Computed values

BEEF-vdW gives cubic Sn1 Ti6 Zn1 (space group Pm3̄) a cell volume of 137.4 Å³ and a number of atoms in the cell of 8.

DFT-LDA gives hexagonal Ga2 Mg6 Zn1 (space group P6̄2m) a cell volume of 173.2 Å³ and a number of formula units Z of 1.

r2SCAN meta-GGA gives rhombohedral Mg2 S4 Te1 Zn3 (space group R3m) a cell volume (hexagonal axes) of 677.7 Å³, a number of formula units Z of 3 and a volume per atom of 22.59 Å³.

DFT (PBEsol) predicts that rhombohedral magnesium zirconate (MgZrO₃) (space group R3c) has a cell volume (hexagonal axes, Z = 6) of 342.8 Å³ and a volume per atom of 11.43 Å³.

r2SCAN+rVV10 gives C14H34CuN4O18S2 (space group P-1) a cell volume of 635.1 Å³, a number of atoms in the cell of 73 and a volume per atom of 8.700 Å³.

DFT-LDA predicts that cubic Co4 Hf1 In4 Ni4 Zr3 (space group P4̄3m) (remark: doubtful) has a cell volume of 231.4 Å³ and a number of formula units Z of 1.

r2SCAN meta-GGA predicts that monoclinic Bi8 La1 O18 Sm3 (space group P2) has a cell volume of 528.3 Å³, a number of atoms in the cell of 30 and a volume per atom of 17.61 Å³.

DFT (PBEsol) gives trigonal As1 Ga2 P1 (space group P3m1) a cell volume (12 atoms) of 256.1 Å³.

rVV10 predicts that In8Te2Se3S3 (space group Cm) has a cell volume of 994.4 Å³, a number of formula units Z of 2 and a volume per atom of 31.08 Å³.

DFT (PBEsol) gives triclinic Bi1 P1 S4 Te2 (space group P1) a cell volume of 218.4 Å³ and a number of atoms in the cell of 8.

r2SCAN+rVV10 gives monoclinic C₁₁H₆O₃ (space group C2/c) a cell volume (160 atoms) of 1592 Å³.

OFR2 predicts that rhombohedral Ni1 Rh1 Si4 (space group R3̄m) has a cell volume (hexagonal axes, Z = 3) of 251.2 Å³.

DFT (PBE) predicts that B2 ScRu has a cell volume of 33.02 Å³ and a number of formula units Z of 1.

PBE+D3(BJ) predicts that monoclinic As1 S1 Sb3 Se3 Te2 (space group Cm) has a cell volume of 541.4 Å³ and a number of formula units Z of 2.

rev-vdW-DF2 predicts that monoclinic Hf1 S4 Sn1 (space group C2/m) has a cell volume of 272.9 Å³ and a number of formula units Z of 2.

r2SCAN meta-GGA predicts that tetragonal Ca1 Hf2 Mg1 O6 (space group P4₂/nmc) has a cell volume of 480.4 Å³ and a number of formula units Z of 4.